DFT results

Fe7Co2 (P-3m1), +1% biaxial strain in the (0001) plane / EAM (force field) / volume: 11.7 Å3/atom
Rb3Sr3IrO8 (R-3m) / DFT-r2SCAN / mean Rb Bader volume: 25.0 Å³ / mean Sr Bader volume: 17.9 Å³ / mean Ir Bader volume: 10.6 Å³ / mean O Bader volume: 16.4 Å³
GdPtGe2 (Immm) / DFT-r2SCAN / elastic constant C11: 205 GPa / elastic constant C12: 59.2 GPa / elastic constant C13: 93.8 GPa / elastic constant C22: 247 GPa / elastic constant C23: 72.3 GPa / elastic constant C33: 184 GPa
CaNiO3 (I4/mcm) / r²SCAN+U / interband imaginary permittivity ε″ at 3 eV: 4.9 / interband imaginary permittivity ε″ at 5 eV: 2.0
La2Co2Sn (C2/c) / DFT-r2SCAN / magnitude of e²qQ/h at the Co site: 14.5 MHz / frequency of the uppermost Co NQR line: 2.94 MHz / main component Vzz of the EFG tensor at Sn: 2.23 ×10²¹ V/m² / electric field gradient asymmetry η at the tin nucleus: 0.49
La2GaSi (Amm2) / DFT-r2SCAN / ⟨ε2^inter⟩ (800–2500 nm): 18
chalcopyrite GaAlAs2 (I-42d), As(Al) / r²SCAN with HSE06 band edges (remark: further charges may be stable) / zero-phonon line (ZPL) for electron capture at q = +1: 1.16 eV / E_rel (e⁻ capture at q = +1): 0.16 eV / ⟨ħω⟩ (e⁻ capture, initial q = +1): 27 meV / S (Huang–Rhys, lower bound) for e⁻ capture at q = +1: 5.8 / classical NMP barrier (e⁻ capture, initial charge state +1): 1.55 eV / photoluminescence peak energy for radiative recombination of a conduction-band electron with the defect in charge state +1: 1.00 eV
KIn4I5 (I4/m) / r²SCAN+rVV10 / density of states effective mass for electrons: 0.93 m_e / Nc at room temperature: 2.3e+19 cm⁻³ / splitting between the lowest and second-lowest conduction bands: 0.39 eV / hole effective mass: 0.47 m_e / m*_DOS,h: 1.4 m_e / effective density of states at the valence band edge at room temperature: 4e+19 cm⁻³
RaSc(BO3)F2 (P-62c) / DFT-r2SCAN / modulus of elasticity in shear: 31 GPa / Young's modulus: 81 GPa
P-31c Ti3O(0001) on I4/mmm Hf3Te2(001) / r²SCAN+rVV10 / ideal work of separation (W_sep): 2.11 J/m^2 / minimum interfacial distance: 2.68 angstrom / interfacial contact potential: 0.59 eV
NbVB2 (Amm2) / DFT-r2SCAN / E_form: -0.83 eV per atom
Sr2CuGa (P21/m) / DFT-r2SCAN / mean Sr Bader volume: 23.9 Å³ / mean Cu Bader volume: 31.8 Å³ / mean Ga Bader volume: 38.8 Å³